Calculated properties

| formula | space group | method | computed least direct gap by G0W0 with spin-orbit coupling [eV] | computed excess of the least direct gap over the band gap by G0W0 with spin-orbit coupling [eV] |
|---|---|---|---|---|
| niobium trisulfide-I | - | G0W0@r2SCAN (with r2SCAN's spin-orbit coupling added) | 1.37 | 0.26 |
| gallium telluride | R-3m | G0W0@r2SCAN (with r2SCAN's spin-orbit coupling added) | 1.44 | 0.75 |
| BiMgCdAlTe2 | R3m | G0W0@r2SCAN (with r2SCAN's spin-orbit coupling added) | 0.62 | 0.00 |